Simulation summary

ordered Hg<sub>0.5</sub>Cd<sub>0.5</sub>Te (Cm) by r²SCAN+rVV10 → 44 component of the elastic stiffness tensor in Voigt notation 17.4 GPa, 55 component of the elastic stiffness tensor in Voigt notation 14.3 GPa, 66 component of the elastic stiffness tensor in Voigt notation 9.9 GPa, 15 component of the elastic stiffness tensor in Voigt notation 2.1 GPa, 25 component of the elastic stiffness tensor in Voigt notation 4.7 GPa, 35 component of the elastic stiffness tensor in Voigt notation -6.6 GPa